rock salt aluminum nitride; PW91; conventional cell volume (Z = 4): 67.65 Å³
CaTaTe3 (space group P6_3/mmc); DFT (PBE); cell volume: 310.4 Å³; number of formula units Z: 2
AuZn2 (space group C2/m); r2SCAN meta-GGA; unit-cell volume: 183.4 Å³; number of atoms in the cell: 12
Rh2AgCu (space group P1); MACE-MPA-0 (machine-learned potential); unit cell volume: 58.59 Å³; number of atoms in the cell: 4
Na3HF2 (space group P-3m1); MS0; conventional cell volume (Z = 1): 75.09 Å³
CsMgTlF4 (space group I4mm); r²SCAN+D3(BJ); volume of the conventional unit cell: 243.7 Å³; number of formula units Z: 2; volume per atom: 17.41 Å³
Ba2ZnPaS5 (space group Cmc2_1); r²SCAN+rVV10; volume of the conventional unit cell (36 atoms): 945.0 Å³
BaSm2O3 (space group P-3m1); DFT (PBEsol); cell volume: 99.68 Å³; number of atoms in the cell: 6
LaGa3O6 (space group Pna2_1); r²SCAN+rVV10; volume of the unit cell: 537.2 Å³; number of formula units Z: 4
Sr7CaIn2Bi2 (space group Fmm2); r2SCAN meta-GGA; unit cell volume: 1929 Å³; number of formula units Z: 4
CZTS (Cu2ZnSnS4) (space group Ama2); DFT (PBEsol); cell volume V (32 atoms): 625.6 Å³
tin selenohypodiphosphate (Sn2P2Se6) (space group P2_1/c); HSE06+D3; cell volume: 479.4 Å³; number of formula units Z: 2
SnSiS3 (space group P21/c); r²SCAN+rVV10; unit cell volume (Z = 4): 482.4 Å³; volume per atom: 24.12 Å³
MgPtGa (space group I4mm); MACE-MPA-0 (machine-learned potential); unit cell volume: 97.77 Å³; number of atoms in the cell: 6
wurtzite cadmium selenide (space group P6_3mc); DFT-LDA; cell volume V: 110.2 Å³; number of formula units Z: 2
RbTaWO6 (space group P41); r2SCAN meta-GGA; cell volume: 559.1 Å³; number of atoms in the cell: 36; volume per atom: 15.53 Å³
Ti4CrAlN2 (space group P-6m2); PET-OMat-S (machine-learned potential); volume of the conventional unit cell: 103.0 Å³; number of atoms in the cell: 8
Rh2As (space group Fm-3m); r2SCAN meta-GGA; cell volume (Z = 4): 184.3 Å³; volume per atom: 15.36 Å³
Ba3Tm4O9 (space group R3); r2SCAN meta-GGA; unit cell volume (hexagonal axes): 780.5 Å³; number of atoms in the cell: 48
BaAgP (space group P6_3/mmc); r2SCAN meta-GGA; unit cell volume (6 atoms): 156.7 Å³
gold (Au) (space group Fm-3m); r2SCAN meta-GGA; volume of the conventional unit cell (4 atoms): 70.15 Å³
PbTbCuSe3 (space group Pnma); r²SCAN+rVV10; cell volume V (24 atoms): 574.6 Å³
MoCr7 (space group I4/mmm); MACE-MPA-0 (machine-learned potential); conventional cell volume (Z = 2): 198.8 Å³
AgCuCl6 (space group P312); HSE06 hybrid DFT; cell volume (8 atoms): 173.6 Å³
LiISe3 (space group P6_3); DFT (PBEsol); cell volume V (10 atoms): 389.0 Å³
Rb4KF6 (space group R-3c); r2SCAN meta-GGA; cell volume (hexagonal axes, 66 atoms): 1387 Å³; volume per atom: 21.02 Å³
magnesium chromate (MgCrO4) (space group C2/m); r2SCAN meta-GGA; unit cell volume: 592.3 Å³; number of formula units Z: 8
CBr2Se4 (space group Pna21); MACE-MPA-0+D3(BJ) (machine-learned potential) (remark: doubtful: it relaxed to a cell whose proportions differ from the given one's by over 8%); cell volume V (Z = 4): 815.1 Å³; volume per atom: 29.11 Å³
CoNi2Al3 (space group P-3m1); r²SCAN+rVV10; volume of the unit cell (6 atoms): 69.18 Å³
SrB2S4 (space group R-3); r2SCAN meta-GGA; unit cell volume (hexagonal axes): 1423 Å³; number of formula units Z: 9
NaMgGa2Ge2 (space group P3m1); DFT (PBEsol); unit cell volume: 115.9 Å³; number of atoms in the cell: 6; volume per atom: 19.32 Å³
LaNi12B6 (space group R-3m); SevenNet-0 (machine-learned potential); cell volume V (hexagonal axes, 57 atoms): 587.1 Å³